Formula	Theory	E_form [eV atom⁻¹]	observed
rhombohedral perovskite AlLaO3	rev-vdW-DF2	-3.53	formation enthalpy = -3588 kJ/mol for La2Al2O6 (298 K)